{"formula": "TlCu4S3", "sg": "P4/mmm, #123", "xc": "DFT-r2SCAN", "mean atomic volume [Å³/atom]": 17.5}
{"formula": "Ta2WMoC3", "sg": "R3m, #160", "case": "non-spin-polarized", "xc": "DFT-r2SCAN", "computed E_gap [eV]": 0.00}
{"formula": "anti-CdCl2-type Cs2O", "sg": "R-3m", "case": "at 1.5 GPa", "xc": "DFT (LDA)", "computed E_gap [eV]": 1.70, "expt.": "Cs2O (R-3m) at ambient pressure: band gap 2.0 eV (approximate)"}
{"formula": "ErGa2Al2", "sg": "I4/mmm, #139", "xc": "DFT-r2SCAN", "mass density [g/cm³]": 6.48, "decomposition energy ΔEd (compound minus competing phases) [meV atom⁻¹]": 35, "DOS at the Fermi level [per eV per atom]": 0.41}